Within r2SCAN+SOC, beta-lead(II) orthovanadate is found to have a VB spin splitting of 0.00 meV, an α (VB spin splitting) of 0.00 eV Å, a spin splitting ΔCB of 0.00 meV and a conduction band spin splitting parameter αc of 0.00 eV Å. orthorhombic BaCu₂HfS₄ (space group I222) was studied in r2SCAN+SOC, where its VB spin splitting equals 0.00 meV, its α (VB spin splitting) equals 0.09 eV Å and its spin splitting ΔCB equals 80 meV. Within r2SCAN+SOC, triclinic K₂H₇P₃O₉ (space group P1̄) is found to have a VB spin splitting of 0.00 meV, an α (VB spin splitting) of 0.00 eV Å, a spin splitting ΔCB of 0.00 meV and a conduction band spin splitting parameter αc of 0.00 eV Å. monoclinic Nb₁₅MoO₄₀F (space group C2) was studied in r2SCAN+SOC, where its VB spin splitting equals 0.00 meV and its spin splitting ΔCB equals 0.00 meV. Within r2SCAN+SOC, orthorhombic LaNb₂O₆Cl (space group Pnma) is found to have a VB spin splitting of 0.00 meV, an α (VB spin splitting) of 0.00 eV Å, a spin splitting ΔCB of 0.00 meV and a conduction band spin splitting parameter αc of 0.00 eV Å. matlockite-type calcium bromide fluoride was studied in r2SCAN+SOC, where its VB spin splitting equals 0.00 meV, its α (VB spin splitting) equals 0.00 eV Å, its spin splitting ΔCB equals 0.00 meV and its conduction band spin splitting parameter αc equals 0.00 eV Å. K2ZnCl4 (space group Pna21) was studied in r2SCAN+SOC, where its VB spin splitting equals 0.00 meV and its spin splitting ΔCB equals 0.00 meV. CsSc3(SeO3)2F6 (space group P-3m1) was studied in r2SCAN+SOC, where its VB spin splitting equals 0.00 meV, its α (VB spin splitting) equals 0.00 eV Å, its spin splitting ΔCB equals 0.00 meV and its conduction band spin splitting parameter αc equals 0.00 eV Å.